formula  symmetry  theory  result
GeSnC  I-4m2, tetragonal  r²SCAN  cell volume V (Z = 4) 224.3 Å³; volume per atom 18.69 Å³
In₃TlS₄  I-42m, tetragonal  PET-OMat-S (machine-learned potential)  volume of the unit cell (Z = 2) 425.2 Å³
SnCu₃  Pmmn, orthorhombic  PBE  conventional cell volume 117.1 Å³; number of formula units Z 2
AlScO₃  P6₃cm, hexagonal  r²SCAN  cell volume 307.2 Å³; number of formula units Z 6